First-principles data

[EAM (force field)] Pt7Co2Fe3 in P-4m2, No. 115: cell volume V = 158.7 Å³, number of atoms in the cell = 12, volume per atom = 13.23 Å³
[PBE] KClO3 in P63mc: unit-cell volume (Z = 2) = 235.6 Å³
[LDA] Al5Ga in P-3m1, No. 164: cell volume V (6 atoms) = 96.05 Å³
[PBEsol] Ru2W3Ta in Cmm2, No. 35: unit cell volume (Z = 2) = 183.5 Å³, volume per atom = 15.29 Å³
[r2SCAN+rVV10] Ag18Bi5TaSe18 in P1: unit-cell volume (42 atoms) = 989.1 Å³
[MACE-MPA-0 (machine-learned potential)] Al2Ga2InAs5 in Cm, No. 8: unit-cell volume (20 atoms) = 492.4 Å³, volume per atom = 24.62 Å³
[OFR2] NbTaSnO6 in Cm, No. 8: conventional cell volume (Z = 2) = 259.9 Å³
[r2SCAN] Ru3Ir3Ti2 in P-3m1, No. 164: cell volume = 227.7 Å³, number of formula units Z = 2, volume per atom = 14.23 Å³
[r2SCAN] Eu2BiO2 in I4/mmm: unit cell volume = 226.6 Å³, number of atoms in the cell = 10
[r2SCAN] CdBaSr2 in P4mm, No. 99: unit cell volume (4 atoms) = 187.7 Å³, volume per atom = 46.93 Å³
[r2SCAN] MgMnVO3 in P3m1: cell volume V = 59.76 Å³, number of formula units Z = 1, volume per atom = 9.960 Å³
[WC] Si2GeO6 in C2, No. 5: unit cell volume = 236.5 Å³, number of atoms in the cell = 18
[HSE06+D3(BJ)] VWS3Te in P3m1, No. 156: cell volume V = 107.9 Å³, number of atoms in the cell = 6
[r2SCAN] VTiAs in P4/nmm, No. 129: cell volume V = 95.77 Å³, number of atoms in the cell = 6
[r2SCAN+rVV10] Cu3In2Sn3 in R-3m: unit cell volume (hexagonal axes, 24 atoms) = 489.0 Å³
[r2SCAN] TiPbBa2O6 in P4mm, No. 99: volume of the unit cell (Z = 1) = 144.3 Å³
[r2SCAN+rVV10] Hg2AgRbBr6 in C2/c, No. 15: volume of the unit cell = 1377 Å³, number of formula units Z = 4, volume per atom = 34.42 Å³
[r2SCAN] Al2In3P3As2 in R3m, No. 160: volume of the unit cell (hexagonal axes) = 737.6 Å³, number of formula units Z = 3
[r2SCAN] FePt5 in Cmmm: volume of the conventional unit cell (Z = 2) = 178.8 Å³
[r2SCAN] Ca8Zr3OsO16 in C2/m: unit cell volume (Z = 2) = 729.1 Å³, volume per atom = 13.02 Å³
[r2SCAN] LiKSi2O5 in P21, No. 4: volume of the unit cell (18 atoms) = 239.8 Å³
[PET-OMat-S (machine-learned potential)] Mg3Si in P63/m: unit cell volume (Z = 2) = 166.4 Å³
[r2SCAN] Zr2Pt2BeSi in Pmc21: volume of the conventional unit cell (12 atoms) = 188.9 Å³, volume per atom = 15.74 Å³
[PET-MAD-S 1.6 (machine-learned potential)] InAl5N6 in P31m, No. 157: unit-cell volume = 133.9 Å³, number of atoms in the cell = 12, volume per atom = 11.16 Å³
[MACE-MPA-0 (machine-learned potential)] TaC in Immm: unit cell volume = 44.65 Å³, number of atoms in the cell = 4, volume per atom = 11.16 Å³
[r2SCAN] In3PtCa2 in P63/mmc, No. 194: unit cell volume (Z = 2) = 281.6 Å³, volume per atom = 23.47 Å³
[r2SCAN] CaMn6Ge6 in Immm: unit-cell volume (Z = 2) = 411.6 Å³
[r2SCAN] Ru2HfP2 in I4/mmm, No. 139: unit-cell volume (10 atoms) = 144.6 Å³
[r2SCAN] Ir2AgO6 in P-31m, No. 162: unit cell volume = 108.9 Å³, number of formula units Z = 1
[rSCAN] In3La in Pm-3m, No. 221: unit cell volume (Z = 1) = 107.8 Å³
[PBEsol] AlGa5N3Sb3 in Cm, No. 8: conventional cell volume (Z = 2) = 422.4 Å³
[r2SCAN+rVV10] c-Si: unit cell volume = 160.2 Å³, number of atoms in the cell = 8, volume per atom = 20.03 Å³